| formula | space group | case | theory | result |
|---|---|---|---|---|
| orthorhombic Sc4SiS2(130) slab | Cmcm | ScSi-terminated, with 2 Sc beneath | r²SCAN | displacement of surface silicon atoms away from the middle of the slab 0.06 Å; displacement of surface scandium atoms away from the middle of the slab -0.28 Å |
| monoclinic Rb2C6O4Br2·2H2O(11-1) slab | P21/c | terminated by Br (out of BrH), with half a plane of Rb2O2, H (out of BrH) and OH beneath | r2SCAN+rVV10 | displacement of surface bromine atoms away from the middle of the slab 0.07 Å |
| LiGe | I41/a | (100) surface, ending in Li over Ge, Li and Ge | r²SCAN | displacement of surface lithium atoms away from the middle of the slab -0.11 Å |
| ullmannite-type BiIrS(110) slab | - | S-terminated, with Ir beneath | r²SCAN | displacement of surface sulfur atoms away from the middle of the slab -0.25 Å |